Calculated properties

| formula | symmetry | system | functional | remark | result |
|---|---|---|---|---|---|
| SrLa2Ag2Al7 | R-3m | - | r2SCAN | - | La NQCC (absolute value) 3.92 MHz; highest nuclear quadrupole resonance frequency of lanthanum 0.840 MHz; Vzz(Ag) -4.90 ×10²¹ V/m²; asymmetry parameter of the electric field gradient at Ag 0.00 |
| Ag3As2Se4 | C2/c | - | HSE06 | - | calculated band gap Eg 0.00 eV |
| Zr2WN3 | Immm | - | MACE-MPA-0 (machine-learned potential) | - | min. optical phonon freq. at Γ (imag. as negative) -78.32 cm-1 |
| Co2UN2 | C2/c | - | r2SCAN | - | ρ 10.27 g cm⁻³; formation energy ΔEcp relative to the most competing phases 176 meV per atom; crystal binding energy relative to isolated atoms 5.66 eV per atom; DOS(EF) 0.64 per eV per atom |
| Cs2TlAgBr4 | Cmcm | - | r2SCAN+rVV10 | - | centre of gravity of the occupied Ag 4d states with respect to the top of the valence band -2.50 eV; n(Br 4p) per atom summed over filled states 5.6; centre of gravity of the occupied Br 4p states with respect to the top of the valence band -1.26 eV |
| TiF | R-3m | +1% biaxial strain in the (0001) plane | HSE06+D3(BJ) | - | average volume per atom 12.6 Å^3/atom |
| KYbP3O9 | P-6c2 | - | r2SCAN | may be too low, without LO-TO splitting | phonon cut-off frequency ν_max 1296 cm-1 |
| Ga3Mo2S7 | P-6 | temperature: 300 | r2SCAN+rVV10 | - | lattice thermal conductivity along the most conductive direction at 300 K (BTE, r2SCAN) 48.60 W/m·K; Tr(κL)/3 of the isotopically pure material at 300 K (BTE, r2SCAN functional) 36.12 W/m·K; r2SCAN BTE 4ph share of heat-carrying phonon scattering at T = 300 K 6.0 %; Λ at κ_cum/κL = 0.5 (r2SCAN phonon BTE, 300 K) 135.0 nm; κ_lat along the a axis at 300 K from the phonon Boltzmann equation in r2SCAN 48.60 W/m·K; lattice thermal conductivity along the b axis at 300 K (BTE, r2SCAN) 48.60 W/m·K |
| La3InTe6 | Cmc21 | - | r2SCAN+rVV10 | - | incompressibility 39 GPa |
| ScO2 (scandium dioxide) | C2/m | +2.4% (001) biaxial strain, out-of-plane dimension fixed | PBEsol | - | average electron effective mass 1.61 m_e |
| Ag2HgGeSe2S2 | C2 | - | r2SCAN+rVV10 shifted to the HSE06 gap | - | zero-frequency electronic refractive index 2.85; ε∞ 8.11; n at 589 nm 3.11; static electronic birefringence 0.051; birefringence (λ = 589 nm) 0.158; optical absorption edge at 1 μm⁻¹ (direct transitions only) 1.14 eV |
| Ba3Sr2Al5Sn | P-6m2 | - | r2SCAN | - | N(EF) including spin-orbit coupling 0.32 per eV per atom |